r2SCAN+rVV10 predicts that Ag2HgSnSe2S2 (space group C2, #5) has an isochoric molar heat capacity at 50 K of 90.4 J/(mol K), an isochoric molar heat capacity at 100 K of 140.8 J/(mol K), an isochoric molar heat capacity at 200 K of 178.4 J/(mol K), an isochoric molar heat capacity at 298 K of 189.6 J/(mol K), an isochoric molar heat capacity at 600 K of 196.8 J/(mol K) and an isochoric molar heat capacity at 1000 K of 198.4 J/(mol K).
r2SCAN+rVV10 gives vacancy-ordered double perovskite Cs2PtBr6 (space group Fm-3m, #225) an isochoric molar heat capacity at 50 K of 122.4 J/(mol K), an isochoric molar heat capacity at 100 K of 180.9 J/(mol K), an isochoric molar heat capacity at 200 K of 211.5 J/(mol K), an isochoric molar heat capacity at 298 K of 217.8 J/(mol K), an isochoric molar heat capacity at 600 K of 223.2 J/(mol K) and an isochoric molar heat capacity at 1000 K of 224.1 J/(mol K).
r2SCAN+rVV10 gives Sn3SeS3 (space group P21/m, #11) an isochoric molar heat capacity at 50 K of 66.5 J/(mol K), an isochoric molar heat capacity at 100 K of 116.9 J/(mol K), an isochoric molar heat capacity at 200 K of 154.7 J/(mol K), an isochoric molar heat capacity at 298 K of 164.5 J/(mol K), an isochoric molar heat capacity at 600 K of 172.2 J/(mol K) and an isochoric molar heat capacity at 1000 K of 173.6 J/(mol K).
r2SCAN meta-GGA gives Na2CuF4 (space group P21/c) an isochoric molar heat capacity at 50 K of 27.3 J/(mol K), an isochoric molar heat capacity at 100 K of 79.1 J/(mol K), an isochoric molar heat capacity at 200 K of 133.7 J/(mol K), an isochoric molar heat capacity at 298 K of 153.3 J/(mol K), an isochoric molar heat capacity at 600 K of 168.7 J/(mol K) and an isochoric molar heat capacity at 1000 K of 172.2 J/(mol K).
r2SCAN meta-GGA predicts that Rb2BeF4 (space group Pnma, #62) has an isochoric molar heat capacity at 50 K of 54.6 J/(mol K), an isochoric molar heat capacity at 100 K of 93.1 J/(mol K), an isochoric molar heat capacity at 200 K of 126.7 J/(mol K), an isochoric molar heat capacity at 298 K of 143.5 J/(mol K), an isochoric molar heat capacity at 600 K of 163.8 J/(mol K) and an isochoric molar heat capacity at 1000 K of 170.1 J/(mol K).
r2SCAN meta-GGA gives Tl2SiF6 (space group Fm-3m) an isochoric molar heat capacity at 50 K of 78.3 J/(mol K), an isochoric molar heat capacity at 100 K of 107.1 J/(mol K), an isochoric molar heat capacity at 200 K of 153.9 J/(mol K), an isochoric molar heat capacity at 298 K of 180.9 J/(mol K), an isochoric molar heat capacity at 600 K of 210.6 J/(mol K) and an isochoric molar heat capacity at 1000 K of 219.6 J/(mol K).
r2SCAN meta-GGA predicts that BaPdWO6 (space group P312) has an isochoric molar heat capacity at 50 K of 38.7 J/(mol K), an isochoric molar heat capacity at 100 K of 78.3 J/(mol K), an isochoric molar heat capacity at 200 K of 135.9 J/(mol K), an isochoric molar heat capacity at 298 K of 171.0 J/(mol K), an isochoric molar heat capacity at 600 K of 207.9 J/(mol K) and an isochoric molar heat capacity at 1000 K of 217.8 J/(mol K).
r2SCAN meta-GGA gives PtIn (space group C2/m, #12) an isochoric molar heat capacity at 50 K of 24.8 J/(mol K), an isochoric molar heat capacity at 100 K of 40.0 J/(mol K), an isochoric molar heat capacity at 200 K of 47.0 J/(mol K), an isochoric molar heat capacity at 298 K of 48.6 J/(mol K), an isochoric molar heat capacity at 600 K of 49.6 J/(mol K) and an isochoric molar heat capacity at 1000 K of 49.8 J/(mol K).
r2SCAN+rVV10 gives WZ InAs an isochoric molar heat capacity at 50 K of 18.6 J/(mol K), an isochoric molar heat capacity at 100 K of 34.0 J/(mol K), an isochoric molar heat capacity at 200 K of 44.6 J/(mol K), an isochoric molar heat capacity at 298 K of 47.4 J/(mol K), an isochoric molar heat capacity at 600 K of 49.2 J/(mol K) and an isochoric molar heat capacity at 1000 K of 49.6 J/(mol K). In the lab, InAs (F-43m) shows a heat capacity of 47.8 J/(mol K) (single crystal, 298 K).
r2SCAN meta-GGA gives NbMnGe (space group P-62m, #189) an isochoric molar heat capacity at 50 K of 14.1 J/(mol K), an isochoric molar heat capacity at 100 K of 41.4 J/(mol K), an isochoric molar heat capacity at 200 K of 63.0 J/(mol K), an isochoric molar heat capacity at 298 K of 69.3 J/(mol K), an isochoric molar heat capacity at 600 K of 73.5 J/(mol K) and an isochoric molar heat capacity at 1000 K of 74.4 J/(mol K).
r2SCAN meta-GGA gives GdRh3C (space group Pm-3m, #221) an isochoric molar heat capacity at 50 K of 39.0 J/(mol K), an isochoric molar heat capacity at 100 K of 78.0 J/(mol K), an isochoric molar heat capacity at 200 K of 104.0 J/(mol K), an isochoric molar heat capacity at 298 K of 113.5 J/(mol K), an isochoric molar heat capacity at 600 K of 121.5 J/(mol K) and an isochoric molar heat capacity at 1000 K of 123.5 J/(mol K).
r2SCAN+rVV10 gives BaGa2Te4 (space group P4/nbm, #125) an isochoric molar heat capacity at 50 K of 88.2 J/(mol K), an isochoric molar heat capacity at 100 K of 137.2 J/(mol K), an isochoric molar heat capacity at 200 K of 163.1 J/(mol K), an isochoric molar heat capacity at 298 K of 169.4 J/(mol K), an isochoric molar heat capacity at 600 K of 172.9 J/(mol K) and an isochoric molar heat capacity at 1000 K of 174.3 J/(mol K).
r2SCAN+U predicts that FeVO4·H2O (space group P-1) has an isochoric molar heat capacity at 50 K of 18.9 J/(mol K), an isochoric molar heat capacity at 100 K of 57.6 J/(mol K), an isochoric molar heat capacity at 200 K of 114.3 J/(mol K), an isochoric molar heat capacity at 298 K of 145.8 J/(mol K), an isochoric molar heat capacity at 600 K of 184.5 J/(mol K) and an isochoric molar heat capacity at 1000 K of 200.7 J/(mol K).
r2SCAN+rVV10 gives Na8UO6 (space group R-3, #148) an isochoric molar heat capacity at 50 K of 52 J/(mol K), an isochoric molar heat capacity at 100 K of 160 J/(mol K), an isochoric molar heat capacity at 200 K of 279 J/(mol K), an isochoric molar heat capacity at 298 K of 324 J/(mol K), an isochoric molar heat capacity at 600 K of 360 J/(mol K) and an isochoric molar heat capacity at 1000 K of 369 J/(mol K).
r2SCAN meta-GGA predicts that Heusler Co2HfSn (space group Fm-3m) has an isochoric molar heat capacity at 50 K of 24.0 J/(mol K), an isochoric molar heat capacity at 100 K of 63.2 J/(mol K), an isochoric molar heat capacity at 200 K of 88.0 J/(mol K), an isochoric molar heat capacity at 298 K of 94.4 J/(mol K), an isochoric molar heat capacity at 600 K of 98.4 J/(mol K) and an isochoric molar heat capacity at 1000 K of 99.2 J/(mol K).
r2SCAN meta-GGA gives Heusler Ni2ZrIn (space group Fm-3m, #225) an isochoric molar heat capacity at 50 K of 34.0 J/(mol K), an isochoric molar heat capacity at 100 K of 70.8 J/(mol K), an isochoric molar heat capacity at 200 K of 90.8 J/(mol K), an isochoric molar heat capacity at 298 K of 95.6 J/(mol K), an isochoric molar heat capacity at 600 K of 98.8 J/(mol K) and an isochoric molar heat capacity at 1000 K of 99.2 J/(mol K).